According to r2SCAN+rVV10, Br2GeN2 in C2/m has a hole eff. mass (a direction) of 1.2 m₀ and a hole effective mass along [010] of 1.3 m₀.
According to r2SCAN meta-GGA, B-Nb2O5 in C2/c has a hole effective mass along [010] of 1.9 m₀, an effective mass of holes at 3° to the c-axis of 4.5 m₀ and a valence-band hole effective mass at an angle of 3° to the reciprocal axis a* of 8.0 m₀.
At the r2SCAN+rVV10 level, PaRb3Se6Sr2 in C2/m shows a hole eff. mass (a direction) of 1.9 m₀, a hole effective mass along [010] of 2.4 m₀ and an out-of-plane hole effective mass (⊥ ab) of 10 m₀.
At the r2SCAN meta-GGA level, Ba2O21Se2Ta6 in C2/m shows a hole eff. mass (a direction) of 1.9 m₀ and a hole effective mass along [010] of 2.7 m₀.
At the r2SCAN+rVV10 level, C8H5BrO4 in P-1 shows a hole mass mh at 9 degrees from [1−10] of 2.6 m₀ and a hole mass mh at 16 degrees from [110] of 9.7 m₀.
According to r2SCAN meta-GGA, otavite (CdCO3) in R-3c has a hole eff. mass (ab plane) of 1.5 m₀ and a hole eff. mass (c direction) of 3.4 m₀.
At the r2SCAN+rVV10 level, LaInS3 in P21/m shows a hole effective mass along [010] of 0.50 m₀, a hole effective mass mh* at 3° from the (001) normal of 1.9 m₀ and a hole eff. mass (3° from a) of 2.7 m₀.
At the r2SCAN meta-GGA level, Nd3Si2S8I in C2/c shows a valence-band hole effective mass at an angle of 14° to the reciprocal axis a* of 0.70 m₀, an effective mass of holes at 14° to the c-axis of 2.9 m₀ and a hole effective mass along [010] of 3.1 m₀.
At the r2SCAN meta-GGA level, AlLa3S7Zn in P6_3 shows a hole eff. mass (ab plane) of 1.2 m₀ and a hole eff. mass (c direction) of 1.7 m₀.
According to r2SCAN+U, B2FeLi2MnO6 in Cc has a hole mass mh at 10 degrees from [10−1] of 11 m₀ and a hole mass mh at 26 degrees from [101] of 46 m₀.
According to r2SCAN+U+rVV10, NH4MnBr3 in P63 has a hole eff. mass (ab plane) of 2.9 m₀ and a hole eff. mass (c direction) of 21 m₀.
According to r2SCAN+rVV10, GaInNa2Te4 in I-4 has a hole eff. mass (ab plane) of 0.88 m₀ and a hole eff. mass (c direction) of 0.34 m₀.
At the r2SCAN meta-GGA level, BaHP in R3m shows a hole eff. mass (ab plane) of 0.51 m₀ and a hole eff. mass (c direction) of 0.56 m₀.
According to r2SCAN meta-GGA, Na2InBS4 in I-4 has a hole eff. mass (ab plane) of 1.1 m₀ and a hole eff. mass (c direction) of 0.47 m₀.
According to r2SCAN meta-GGA, LaNbNi2Sn2 in Pmn2_1 has a hole eff. mass (c direction) of 0.56 m₀, a hole eff. mass (a direction) of 1.3 m₀ and a hole effective mass along [010] of 5.4 m₀.
At the r2SCAN+rVV10 level, Au2CuRbS2 in C2/m shows a hole eff. mass (a direction) of 0.36 m₀, a hole effective mass along [010] of 0.49 m₀ and a hole eff. mass (c direction) of 1.2 m₀.
At the r2SCAN+rVV10 level, C7H8BrNO2S in P2_1/c shows an effective mass of holes at 3° to the c-axis of 8.5 m₀, a valence-band hole effective mass at an angle of 3° to the reciprocal axis a* of 18 m₀ and a hole effective mass along [010] of 26 m₀.
At the r2SCAN+rVV10 level, Cl3InK in P-3 shows a hole eff. mass (ab plane) of 3.1 m₀ and a hole eff. mass (c direction) of 4.3 m₀.
At the r2SCAN+rVV10 level, C11H14N2OS in P-1 shows a hole eff. mass (6° from a) of 4.6 m₀, a hole mass mh at 18 degrees from [101] of 9.7 m₀ and a hole mass 16° off the (010) normal of 30 m₀.
At the r2SCAN+rVV10 level, CoPt2Rb2Se4 in C2/m shows a hole eff. mass (c direction) of 5.0 m₀ and a hole effective mass perpendicular to the bc plane of 30 m₀.
According to r2SCAN meta-GGA, BaCuO4 in P-1 has a valence-band hole effective mass at an angle of 33° to the reciprocal axis a* of 2.2 m₀, an effective mass of holes at 34° to the b-axis of 4.4 m₀ and an effective mass of holes at 6° to the c-axis of 5.9 m₀.
At the r2SCAN+rVV10 level, BrI3Rb2Sn in Immm shows a hole effective mass along [010] of 0.071 m₀ and a hole eff. mass (a direction) of 0.12 m₀.
At the r2SCAN+rVV10 level, BrGdSe in Pmmn shows a hole effective mass along [010] of 0.26 m₀ and a hole eff. mass (a direction) of 1.1 m₀.
According to r2SCAN meta-GGA, NaBa2Cu3O6 in Fmmm has a hole effective mass along [010] of 13 m₀.